First-principles data

* Ta2PtCu [Pmm2, #25]: r²SCAN reflectance trough wavelength 500 nm, dip reflectivity R_dip 49 %
* LaAg3Se3 [R-3, #148]: r2SCAN+SOC r2SCAN+SOC band gap 1.29 eV
* Ca2CuBe2P3 [P63/mmc, #194]: r²SCAN imaginary part of the interband dielectric function at 0.5 eV 0.01, imaginary part of the interband dielectric function at 0.75 eV 0.00, imaginary part of the interband dielectric function at 1 eV 0.00, imaginary part of the interband dielectric function at 1.25 eV 0.12, imaginary part of the interband dielectric function at 1.5 eV 0.34, imaginary part of the interband dielectric function at 2 eV 1.6
* Hf2NbFe5B2 [P4/mbm, #127]: r²SCAN magnetisation μ_0M 0.11 T, spin polarization at E_F -29 %